First-principles data

crystal	symmetry	theory	result
AsPd5Sn	No. 123	r²SCAN	unit cell volume (7 atoms) 113.8 Å³
BeO2Sr	No. 63	GGA-PBE	unit cell volume 182.5 Å³; number of atoms in the cell 16